First-principles data

At the r²SCAN level, Zn4MnSe5 (P3m1) shows a conventional cell volume (Z = 2) of 464.0 Å³.